Computed values

Al$_{2}$Ga$_{6}$Sc (P6/mmm) by MACE-MPA-0 (machine-learned potential) (remark: doubtful: it relaxed to a cell whose proportions differ from the given one's by over 8%) -> unit cell volume 158.0 Å³, number of atoms in the cell 9, volume per atom 17.55 Å³
AlBIn$_{2}$N$_{4}$ (I$\bar{4}$) by r²SCAN -> cell volume V 178.8 Å³, number of atoms in the cell 16, volume per atom 11.17 Å³
galena (PbS) (Fm-3m) by HSE06 -> unit-cell volume 212.2 Å³, number of atoms in the cell 8, volume per atom 26.52 Å³
AuCu (Pm$\bar{3}$m) by GGA-PBEsol -> volume of the unit cell 28.37 Å³, number of atoms in the cell 2
PbYb (P4/mmm) by r²SCAN (remark: doubtful) -> unit-cell volume (Z = 1) 56.65 Å³
CsAlSeS (Ama2) by MS2 -> volume of the unit cell 583.2 Å³, number of atoms in the cell 16, volume per atom 36.45 Å³
Rh7Sn (P4/mmm) by r²SCAN -> unit cell volume (Z = 1) 115.4 Å³
CdTe$_{2}$Zn (P3m1) by GGA-PBE -> cell volume 131.3 Å³, number of atoms in the cell 4
BiCu$_{3}$O$_{6}$Y$_{2}$ (C2/m) by GGA-PBEsol -> volume of the conventional unit cell 375.3 Å³, number of formula units Z 2
S$_{2}$Se$_{2}$Sn$_{3}$ (P$\bar{1}$) by GGA-PBEsol -> volume of the conventional unit cell (Z = 1) 182.5 Å³
ScSe$_{2}$Y (Cm) by HSE06 -> volume of the unit cell (Z = 2) 176.3 Å³, volume per atom 22.04 Å³
tetragonal KN3 (I4/mcm) by revPBE -> cell volume V 306.7 Å³, number of atoms in the cell 16
BeMg$_{3}$S$_{3}$Se (R3m) by PET-OMat-S (machine-learned potential) -> cell volume (hexagonal axes, Z = 3) 522.6 Å³, volume per atom 21.78 Å³
HfSi5Ge6 (Cm) by vdW-DF-cx -> unit cell volume (24 atoms) 505.8 Å³, volume per atom 21.08 Å³
N$_{2}$TaV (P3m1) by PET-MAD-S 1.6 (machine-learned potential) -> cell volume V 46.86 Å³, number of atoms in the cell 4
BaCaTiO4 (No. 82) by r²SCAN -> unit cell volume (14 atoms) 251.7 Å³
AlCo$_{3}$Cu$_{4}$O$_{8}$ (P6$_{3}$/mmc) by r2SCAN+U -> cell volume 315.5 Å³, number of formula units Z 2, volume per atom 9.860 Å³
N$_{3}$NbTa$_{2}$ (P$\bar{6}$2c) by PET-OMat-S (machine-learned potential) -> volume of the unit cell 139.7 Å³, number of formula units Z 2
NiRu (P4/mmm) by GGA-PBEsol -> conventional cell volume (Z = 1) 23.82 Å³
Ge$_{3}$O$_{8}$Si (P3m1) by SevenNet-0 (machine-learned potential) -> unit cell volume (12 atoms) 241.7 Å³
AgBr$_{6}$Cs$_{2}$Y (I4/mmm) by r²SCAN -> unit cell volume 714.4 Å³, number of formula units Z 2, volume per atom 35.72 Å³
MgSc$_{4}$Zn$_{5}$ (P4/mmm) by r²SCAN -> volume of the unit cell 182.5 Å³, number of formula units Z 1
CN$_{2}$Zn (R$\bar{3}$m) by WC -> unit cell volume (hexagonal axes) 126.8 Å³, number of formula units Z 3
Co$_{3}$Ir$_{2}$La$_{8}$ (C2/m) by r²SCAN -> volume of the unit cell (Z = 2) 762.3 Å³